First-principles data

| Compound | Space group | Theory | Result |
|---|---|---|---|
| Pd4Pt2AlIn | I4/mmm | r²SCAN+D3(BJ) | volume of the unit cell 241.4 Å³; number of formula units Z 2; volume per atom 15.08 Å³ |
| Ag3InAl2Se6 | I-42d, #122 | r2SCAN | conventional cell volume (48 atoms) 1234 Å³ |
| C10H8N2 | P21/c | HSE06+D3 | unit cell volume (40 atoms) 420.9 Å³; volume per atom 10.52 Å³ |
| Sc4BiSb3Te4 | I4mm, #107 | PBEsol | unit cell volume (Z = 2) 628.3 Å³; volume per atom 26.18 Å³ |
| orthorhombic perovskite NaTaO3 | Pnma, #62 | PET-OMAD-S (machine-learned potential) | volume of the unit cell (20 atoms) 235.7 Å³ |
| (C6H8O2)(Cl2) | P-1, #2 | r²SCAN+D4 | volume of the conventional unit cell 201.4 Å³; number of atoms in the cell 18; volume per atom 11.19 Å³ |
| Ti2Pt2Pd | P4/mbm, #127 | PBEsol | volume of the unit cell (10 atoms) 156.5 Å³ |
| tetragonal Ag2HgI4 | - | revPBE+D3(BJ) | volume of the conventional unit cell (14 atoms) 505.2 Å³; volume per atom 36.09 Å³ |
| TaSe3 | P21/m, #11 | r²SCAN+rVV10 | unit cell volume 349.4 Å³; number of formula units Z 4; volume per atom 21.84 Å³ |
| ZnInPTe | R3m, #160 | MACE-MPA-0+D3(BJ) (machine-learned potential) | unit-cell volume (hexagonal axes) 323.8 Å³; number of formula units Z 3 |
| K2PtS2 | Immm, #71 | r²SCAN+rVV10 | conventional cell volume (Z = 2) 236.2 Å³ |
| NaN3 | C2/m, #12 | PET-MAD-S 1.6 (machine-learned potential) | unit cell volume 112.8 Å³; number of atoms in the cell 8 |
| CdCl2-type MnCl2 | - | SCAN | cell volume (hexagonal axes) 209.4 Å³; number of atoms in the cell 9; volume per atom 23.27 Å³ |
| TaHfSi | Fmmm, #69 | r²SCAN+SOC | unit cell volume 408.6 Å³; number of atoms in the cell 24 |
| Sr3PbSe | Pm-3m, #221 | r²SCAN+rVV10 | unit cell volume (5 atoms) 194.5 Å³ |
| Au2AgIn | P4/mmm, #123 | SCAN+rVV10 | cell volume V (4 atoms) 71.38 Å³ |